Computed values

Compound & Space group & Method & avg. Im ε_inter for λ from 800 to 2500 nm \\
\hline
DySbSc & No. 129 & r²SCAN+rVV10 & 18 \\
VRhIr & Cmcm & r2SCAN & 71 \\
RuIrZn & I4mm & r2SCAN & 50 \\
MoNb5Sb2 & No. 115 & r2SCAN & 46 \\